Calculated properties

Cd15PdO8Te8 (C2, #5) by DFT-r2SCAN => cell volume (Z = 2) 1502 Å³
Sc2S2Te (Cm, #8) by r2SCAN+rVV10 => unit-cell volume 236.3 Å³, number of atoms in the cell 10, volume per atom 23.63 Å³
Be2PH (R-3m, #166) by DFT-r2SCAN => unit cell volume (hexagonal axes) 144.8 Å³, number of atoms in the cell 12
Ru-Au compound RuAu5 (C2/m, #12) by PET-OMat-S (machine-learned potential) => conventional cell volume (Z = 2) 207.4 Å³, volume per atom 17.28 Å³